With diffusion Monte Carlo on cohesion (with LDA's fixed nodes, against r2SCAN+rVV10), we obtain for zinc-blende AlP (space group F-43m) a correction by diffusion Monte Carlo to the cohesive energy of -0.17 eV per atom.
Calculations on trigonal CaBe₂AsP (space group P3m1, no. 156) with diffusion Monte Carlo on cohesion (with LDA's fixed nodes, against r2SCAN) yield a correction by diffusion Monte Carlo to the cohesive energy of -0.29 eV per atom.